Computed values

rhombohedral Na₃NiMn₃S₈ in R3̄m, No. 166 | r2SCAN | E_hull: 60 meV per atom | E_coh: 3.69 eV atom⁻¹ | N(E_F): 0.38 per eV per atom | Sommerfeld parameter γ from the bare DOS at E_F: 13.3 mJ/(mol K²) | crystal density: 3.25 g/cm³
monoclinic La₃Au₄Al₇ in C2/m, No. 12 | r2SCAN | E_hull: 62 meV per atom | E_coh: 4.33 eV atom⁻¹ | N(E_F): 0.38 per eV per atom | Sommerfeld parameter γ from the bare DOS at E_F: 12.7 mJ/(mol K²) | crystal density: 7.98 g/cm³ | formation energy E_f calculated with spin–orbit coupling (SOC): -0.740 eV atom⁻¹
hexagonal TiCr₂AlC₂ in P6₃/mmc, No. 194, uniaxial [0001] strain of +2%, laterally clamped | PBEsol+DMFT | Sommerfeld constant: 19.092 mJ/(mol K²)
hexagonal TaNiGa in P6̄m2, No. 187 | PBEsol+DMFT | Sommerfeld constant: 7.407 mJ/(mol K²)
tetragonal Nb₅MoMn₄ in P4/mmm, No. 123 | r2SCAN | E_coh: 5.05 eV atom⁻¹ | N(E_F): 0.45 per eV per atom | Sommerfeld parameter γ from the bare DOS at E_F: 10.6 mJ/(mol K²) | crystal density: 8.79 g/cm³
orthorhombic Mo₂PdPt₃ in Pmm2, No. 25 | r2SCAN | E_hull: 0.0 meV per atom | E_coh: 5.72 eV atom⁻¹ | N(E_F): 0.62 per eV per atom | Sommerfeld parameter γ from the bare DOS at E_F: 8.76 mJ/(mol K²) | crystal density: 16.27 g/cm³ | formation energy E_f calculated with spin–orbit coupling (SOC): -0.312 eV atom⁻¹
rhombohedral In₆TeO₁₂ in R3̄, No. 148 | r2SCAN | C_v(50 K): 63 J/(mol K) | C_v(100 K): 158 J/(mol K) | C_v(200 K): 294 J/(mol K) | C_v(298 K): 367 J/(mol K) | C_v(600 K): 441 J/(mol K) | C_v(1000 K): 462 J/(mol K)
hexagonal CeRh₃B₂ in P6/mmm, No. 191 | r2SCAN | E_hull: 0.0 meV per atom | E_coh: 6.21 eV atom⁻¹ | N(E_F): 0.50 per eV per atom | Sommerfeld parameter γ from the bare DOS at E_F: 7.08 mJ/(mol K²) | crystal density: 9.78 g/cm³; vs lab value: Sommerfeld coefficient 16.02 mJ/(mol K²)